Simulation summary

hexagonal CuF$_{3}$ (space group #182) / DFT-r2SCAN / G: 56.0 GPa / modulus of elasticity: 141 GPa / Poisson's coefficient ν: 0.25 / density ρ: 4.79 g/cm3 / K: 94.2 GPa / elastic anisotropy (universal index): 0.38